## Ta$_{8}$CN$_{7}$ (space group #225)
r2SCAN results
calculated E$_{g}$^SOC: 0.00 eV

## Ag$_{15}$InAl$_{16}$Te$_{8}$S$_{24}$ (space group #1)
r2SCANh results
calculated E$_{g}$^SOC: 1.94 eV
ρ: 4.37 g/cc

## Hf$_{x}$Ti$_{1-x}$O$_{2}$ (x = 0.95) (space group #14), random alloy
HSE06 results
calculated E$_{g}$^SOC: 4.59 eV

## ordered Ba$_{0.8}$Sr$_{0.2}$HfO$_{3}$ (space group #166)
HSE06 results
calculated E$_{g}$^SOC: 5.13 eV